Computed values

- 2H-VTe2 (P63/mmc): rVV10 unit cell volume (Z = 2) 159.8 Å³